DFT results

Q: What does DFT (PBEsol) give for yttrium pyrogermanate (C2/m) ((001) biaxial strain, ε = -1%) (remark: doubtful: two programs disagree under PBEsol)?
A: The lowest zone-centre optic mode frequency (negative when imaginary) is 19.64 cm^-1.